Simulation summary

Compound & Space group & Method & Result \\
\hline
ordered Ta0.5Nb0.5O2 & P2/c, #13 & r2SCAN & total solar absorptance of an opaque surface 68 %; visible light transmittance of a 10 nm film 53 %; width of the hyperbolic region 0.00 eV; avg. Im ε_inter for λ from 800 to 2500 nm 10 \\
Sr3Tl2Pb & Cmmm, #65 & r2SCAN & partial DOS of Sr 4d states at EF per eV and Sr atom 0.31; partial DOS of Tl 6s states at EF per eV and Tl atom 0.050; partial DOS of Tl 6p states at EF per eV and Tl atom 0.57; partial DOS of Pb 6s states at EF per eV and Pb atom 0.036; partial DOS of Pb 6p states at EF per eV and Pb atom 0.71 \\